[M06-SX] Pb6S5Se [C2/m], +0.8% uniaxial strain along [100]: calculated band gap = 0.86 eV
[r2SCANh] BaGeF6 [R-3m, no. 166], same cell size and shape as BaSiF6: calculated band gap = 8.34 eV